(Al2O3)0.66(La2O3)0.22(Y2O3)0.12 glass
functional: r2SCAN+rVV10
remark: a learned potential made the glass
vibrational entropy at 300 K: 2.10 k_B per atom
zero-point energy: 78.3 meV/atom

Sb11Se82S7 glass (at.%)
functional: r2SCAN+rVV10
remark: a learned potential made the glass
vibrational entropy at 300 K: 5.30 k_B per atom
zero-point energy: 24.6 meV/atom

amorphous Fe59Zr17Si15Ta9
functional: r2SCAN
remark: a learned potential made the glass; some cells are partly ordered
vibrational entropy at 300 K: 3.62 k_B per atom
zero-point energy: 37.0 meV/atom

amorphous Y53Lu27Hf20 oxide
functional: r2SCAN+rVV10
remark: a learned potential made the glass
vibrational entropy at 300 K: 2.67 k_B per atom
zero-point energy: 59.6 meV/atom